Simulation summary

| Compound | Symmetry | Functional | Result |
|---|---|---|---|
| Hf2 Se3 Te3 Zr1 | No. 8 | PBE+D3(BJ) | cell volume V 477.1 Å³; number of formula units Z 2; volume per atom 26.51 Å³ |
| Se5 Sn3 Te3 V1 | No. 156 | rVV10 | cell volume V (12 atoms) 334.1 Å³ |
| Ag6 Ga1 Mg5 | No. 71 | PET-MAD-S 1.6 (machine-learned potential) | cell volume V 423.5 Å³; number of formula units Z 2; volume per atom 17.64 Å³ |
| B6 Cs2 O12 Zr1 | No. 148 | r2SCAN+rVV10 | cell volume V (hexagonal axes, Z = 3) 840.4 Å³ |
| chalcopyrite Ga₂AsP | - | HSE06+D3 | cell volume V 333.3 Å³; number of atoms in the cell 16 |
| Ag1 H2 Li1 | No. 132 | r2SCAN+rVV10 | cell volume V (8 atoms) 96.32 Å³; volume per atom 12.04 Å³ |
| L12 ZrAl3 | Pm-3m | PBEsol | cell volume V (Z = 1) 67.46 Å³ |
| Al2 Co1 Fe1 | No. 139 | r²SCAN | cell volume V (Z = 2) 95.28 Å³; volume per atom 11.91 Å³ |